Computed values

Formula  Symmetry  Case  Method  Remark  Result  lab value
zinc-blende GaAs  F-43m  B on Ga's site next to O on As's site  HSE06 hybrid DFT  -  binding energy (positive if they attract) (B_Ga(0) + O_As(+1) → B_Ga–O_As(+1)) 0.14 eV  -
MgGa2SnN4  #7  -  r2SCAN meta-GGA  -  density 5.59 g/cm³; energy above competing phases 14 meV/atom; cohesive energy 4.27 eV/atom  -
La8PtAu2  -  (110) film, film thickness ~10 Å, plane indexed on the ordered lattice, Y replacing the outermost La atoms  DFT (PBEsol)  -  work function 3.00 eV  -
HfFe4Zn8  I4/mmm  -  r2SCAN meta-GGA  -  resistivity times mean free path along worst axis 17.1 ×10⁻¹⁶ Ω m²  -
Ba2Te2Se5  #74  -  r²SCAN+rVV10  -  states at Fermi level with spin-orbit coupling 0.22 per eV per atom  -
AgVO3 (silver metavanadate)  #11  -  r2SCAN meta-GGA  -  theoretical least direct gap 1.32 eV  -
Ca3CeTh2As6  #12  -  r²SCAN+rVV10  -  volume 26.9 Å³/atom  -
C16H13N3S  #2  -  r²SCAN+rVV10  -  elastic constant (C24) 0.5 GPa; elastic constant (C25) -0.9 GPa; elastic constant (C26) 2.6 GPa; elastic constant (C34) -3.2 GPa; elastic constant (C35) 0.1 GPa; elastic constant (C36) 1.0 GPa  -
SrPtSn  #12  -  r2SCAN meta-GGA  -  states at the Fermi level 0.42 per eV per atom  -
CsAgCdCl4  #11  -  r²SCAN+rVV10  -  electrons per atom (filled shells, Cs 5p) 6.0; band centre from the valence band top (filled shells, Cs 5p) -7.01 eV; electrons per atom (filled shells, Ag 4d) 9.9; band centre from the valence band top (filled shells, Ag 4d) -1.76 eV; electrons per atom (filled shells, Cd 4d) 10; band centre from the valence band top (filled shells, Cd 4d) -7.65 eV  -
YPd2Al3  P6/mmm  -  r2SCAN meta-GGA  -  bulk modulus 124 GPa  -
Cs2Rb2RuO4  #12  -  r2SCAN meta-GGA  -  theoretical least direct gap 0.76 eV  -
Nb2W5  R-3m  +1% biaxial strain in the (0001) plane, other dimensions held  PET-MAD-S 1.6 (machine-learned potential)  -  lowest optical phonon at the zone centre (negative if imaginary) 115.3 cm⁻¹  -
2H-MoS2  P63/mmc  Cl on S's site next to a vacancy of Mo  r2SCAN meta-GGA  -  transition level above valence band (0/-1) 0.07 eV; transition level above valence band (-1/-2) 0.58 eV  -
SrIrIn4  #51  -  HSE06 + spin-orbit coupling  -  undoped carriers of each sign (300 K) 3.1e+21 per cm³; undoped carriers of each sign (600 K) 3.2e+21 per cm³; undoped carriers of each sign (900 K) 3.2e+21 per cm³  -
cubic cesium lead chloride  #221  -  vdW-DF3-opt2  -  isotropic shear modulus 10.4 GPa; isotropic Young's modulus 27.6 GPa; isotropic Poisson's ratio 0.319; elastic constant C11 60.2 GPa; elastic constant C12 7.9 GPa; elastic constant C13 7.9 GPa  shear modulus = 5.67 GPa (cubic perovskite, 323 K, Hill average of single-crystal constants, pulse ultrasonic elastic constants), Poisson's ratio = 0.373 (cubic perovskite, single crystal, 323 K, isotropic Hill average from single-crystal elastic constants, ultrasonic pulse)
Na4Ni3MnO8  #12  -  r²SCAN+U  -  nearest neighbours (Mn–O) 1.91 Å; nearest neighbours (Ni–O) 1.92 Å; nearest neighbours (Na–O) 2.23 Å  -
TaWPd2  #99  -  PET-MAD-S 1.6 (machine-learned potential)  -  volume 15.9 Å³/atom  -
AuSn2Sb3  #8  Cm configuration  optB88-vdW  doubtful: it includes the strain energy of another functional's geometry  formation energy 0.11 eV/atom  -
WHfVO6  P2  -  DFT-LDA  -  density of states within about 0.2 eV of the Fermi level 0.449 states/eV per atom; spin polarisation near the Fermi level -1.83 %; largest spin moment on one atom 0.772 μB  -
CoO (cobalt(II) oxide)  #186  (11-20) surface plane, thickness t = 8.6 Å  r2SCAN meta-GGA  not the ground state; doubtful: it includes the strain energy of another functional's geometry  surface energy 0.26 J/m2  -
ferroelectric orthorhombic hafnium oxide  -  Zr–F defect pair (Zr_{Hf}–F_{O})  r2SCAN meta-GGA  -  binding energy (positive if they attract) (F_O(+1) + Zr_Hf(0) → F_O–Zr_Hf(+1)) 0.00 eV; binding energy (positive if they attract) (F_O(0) + Zr_Hf(0) → F_O–Zr_Hf(0)) 0.30 eV  -
ZnCrTi(PO4)3  R3c  -  HSE06 hybrid DFT  -  theoretical band gap 3.80 eV  -
FeRh5In4  P4/mmm  -  r2SCAN meta-GGA  metallic, and in good metals electrons carry most of the heat  bulk over shear modulus 2.62; longitudinal sound speed 5.00 km/s; transverse sound speed 2.52 km/s; mean sound speed 2.82 km/s; Debye temperature 334 K; minimum lattice thermal conductivity 0.88 W/(m K)  -
alpha-magnesium pyrovanadate  -  Li substituting for Mg, 4e site (0.31, 0.11, 0.18)  r²SCAN with HSE06 band edges  -  emission width at 300 K (electron capture at charge 0) 0.63 eV  -
Cu2SnO3  #44  electrons  r²SCAN + spin-orbit coupling  The undoped crystal's own electrons and holes change the coefficient by 10 μV/K or more up to 10²¹ per cm³ at 300 K, up to 10²¹ at 600 K and up to 10²¹ at 900 K, and the second set's often at heavier doping and lower temperature too. Those values hang on the overlap, and on giving electrons and holes the same relaxation time. r2SCAN can close a real gap. HSE06 gives these bands no gap  Seebeck coefficient at 600 K (doping 1e+18 per cm³) -15 μV/K; Seebeck coefficient at 600 K (doping 1e+19 per cm³) -16 μV/K; Seebeck coefficient at 600 K (doping 1e+20 per cm³) -22 μV/K; Seebeck coefficient at 600 K (doping 1e+21 per cm³) -65 μV/K  -
MoSSe monolayer (S side down) in contact with Sn (101)  -  -  r²SCAN+rVV10  -  unrelaxed work of separation 0.404 J/m²; spacing 2.936 Å; work function of the contact 4.397 eV; change of vacuum level on adding the sheet -0.291 eV  -
Ti3Cu2  I4/mmm  at 2 GPa  PET-OMAD-S (machine-learned potential)  without LO-TO splitting  highest zone-center phonon frequency 290 cm-1  -
Bi12SiO20 (110) with a Si (111) overlayer  -  -  r²SCAN+rVV10  -  shortest distance across 1.65 Å  -
Ca2CrF8  #2  -  r²SCAN+U shifted to the HSE06 gap  -  refractive index at 589 nm (at 43° from c) 1.51; refractive index at 589 nm (at 47° from b) 1.59; refractive index at 589 nm (at 36° from a) 1.66  -
Pd3CrS4  #215  -  r2SCAN meta-GGA  -  states at the Fermi level 0.65 per eV per atom  -
In0.3125Al0.25Ga0.4375As/In0.1875Ga0.8125As0.8125P0.1875 heterojunction (substrate: InP(001))  -  -  HSE06 + spin-orbit coupling  -  electron barrier from the first layer into the second -0.128 eV; hole barrier from the first layer into the second -0.144 eV; theoretical first layer's gap 1.014 eV; theoretical second layer's gap 0.743 eV  -